| compound | space group | theory | result | observed |
|---|---|---|---|---|
| Cs2LiNbSe4 | Fddd, orthorhombic | r2SCAN+rVV10 | E_above_hull 0.0 meV per atom; cohesive energy of the solid 3.94 eV/atom; mass density 4.10 g cm⁻³ | - |
| IrTlPbH6 | P3m1 | r2SCAN | E_above_hull 0.0 meV per atom; cohesive energy of the solid 2.90 eV/atom; mass density 8.46 g cm⁻³; E_form (SOC) 0.033 eV/atom | - |
| Pb2HgO2Cl2 | C2/m, monoclinic | r2SCAN+rVV10 | E_above_hull 0.0 meV per atom; cohesive energy of the solid 3.39 eV/atom; mass density 7.92 g cm⁻³; E_form (SOC) -1.125 eV/atom | - |
| thortveitite-type Mn2P2O7 | - | r2SCAN+U | E_above_hull 0.0 meV per atom; mass density 3.71 g cm⁻³ | density 3.71 g/cm³ |